DFT results

ordered FeSe0.5S0.5 (P4mm, no. 99) / r2SCAN+rVV10 / gap slope with pressure -70.1 meV/GPa / theoretical gap slope with log volume 1.79 eV / theoretical least direct gap slope with log volume 1.35 eV / log moment slope with log volume 0.20 / hydrostatic bulk modulus 25.5 GPa
LiGa(NH2)4 (P21) / r2SCAN+rVV10 / gap slope with pressure 124 meV/GPa / theoretical gap slope with log volume -1.98 eV / theoretical least direct gap slope with log volume -1.98 eV / hydrostatic bulk modulus 15.9 GPa
D03-type GaV3 / r2SCAN meta-GGA / gap slope with pressure -9.5 meV/GPa / theoretical gap slope with log volume 1.45 eV / theoretical least direct gap slope with log volume 1.47 eV / log moment slope with log volume 1.37 / hydrostatic bulk modulus 152 GPa
CaZn2F6 (C2/m) / r2SCAN meta-GGA / gap slope with pressure 24.3 meV/GPa / theoretical gap slope with log volume -1.64 eV / theoretical least direct gap slope with log volume -2.07 eV / hydrostatic bulk modulus 67.5 GPa